First-principles data

- AgAuBaSe4Sn [No. 5]: r2SCAN and r2SCAN+rVV10 electronic permittivity 7.37, ionic permittivity 5.03, refractive index 2.71, birefringence 0.381, reflectance below the gap 0.213, electronic polarisability 36.8 Å³ per formula unit
- InNbO8P2 [No. 12]: HSE06 volume 16.4 Å³/atom
- Pd8ZnAl2 [Immm]: r2SCAN interband ε2 (0.5 eV) 83, interband ε2 (0.75 eV) 53, interband ε2 (1 eV) 36, interband ε2 (1.25 eV) 27, interband ε2 (1.5 eV) 25, interband ε2 (2 eV) 19
- ordered Ba2AsBr0.5I0.5 [No. 166]: LDA volume 37.3 Å³/atom
- CdIn2O6Si [No. 146], lattice parameters set to ZnIn2SiO6 values: B3LYP theoretical smallest direct gap 4.135 eV
- Fm-3m CaF2(111) on R-3c TeO3(10-11): r2SCAN+rVV10 work of separation 1.04 J/m², shortest distance across 1.92 Å, interface dipole -1.62 eV
- Mg3Re on top of SiO2: r2SCAN with HSE06 band edges (remark: a learned potential made the glass; doubtful) hole barrier 5.952 eV
- AlInN2(110) [wurtzite (10-10)]/Ga2Te5(100) heterointerface: r2SCAN+rVV10 with HSE06 band edges valence offset (film less substrate) -1.60 eV, conduction offset (film less substrate) -0.58 eV
- Ag2AsCuS4 [No. 121]: HSE06 theoretical least direct gap 1.29 eV, theoretical band gap with spin-orbit coupling 1.27 eV, density 4.68 g/cm³, energy above competing phases 37 meV/atom
- CFe2MnTi3 [No. 227]: r2SCAN density 5.98 g/cm³, cohesive energy 5.25 eV/atom, states at Fermi level 0.76 per eV per atom
- LaPd4Sn3Sr2 [No. 115]: r2SCAN field gradient Vzz (Sr) 1.98 ×10²¹ V/m², field gradient's asymmetry (Sr) 0.03, quadrupole coupling size (Sr) 14.6 MHz, highest NQR line (Sr) 2.43 MHz, field gradient Vzz (La) 22.3 ×10²¹ V/m², field gradient's asymmetry (La) 0.00
- Ni4Zn3Ga2 [C2/m]: r2SCAN elastic constant (C46) -22.5 GPa